{"compound": "YZrGa4", "space_group": "#119", "method": "r2SCAN", "4p orbital population per Ga atom (occupied states)": 2.4, "occupied Ga 4p band center relative to the Fermi level [eV]": -3.23}
{"compound": "BaAg2SnSe3S", "space_group": "#1", "method": "r2SCAN+rVV10", "5p orbital population per Sn atom (occupied states)": 2.1, "4p orbital population per Se atom (occupied states)": 4.8, "occupied Se 4p band center relative to the valence band maximum [eV]": -3.38, "3p orbital population per S atom (occupied states)": 4.9, "occupied S 3p band center relative to the valence band maximum [eV]": -3.67}
{"compound": "La5Mg4Al4", "space_group": "#87", "method": "r2SCAN", "5d orbital population per La atom (occupied states)": 2.3, "occupied La 5d band center relative to the Fermi level [eV]": -1.30, "4f orbital population per La atom (occupied states)": 0.1, "occupied La 4f band center relative to the Fermi level [eV]": -0.84, "3p orbital population per Al atom (occupied states)": 2.7, "occupied Al 3p band center relative to the Fermi level [eV]": -1.41}
{"compound": "ZrCoNiIn", "space_group": "#216", "method": "r2SCAN", "5s orbital population per In atom (occupied states)": 1.2, "occupied In 5s band center relative to the Fermi level [eV]": -6.81, "5p orbital population per In atom (occupied states)": 2.7, "occupied In 5p band center relative to the Fermi level [eV]": -3.15}